Calculated properties

orthorhombic EuF₃ was studied in PBE+D3, where its E_f equals -3.7 eV/atom. Measurements on it find a formation enthalpy of -1638 kJ/mol.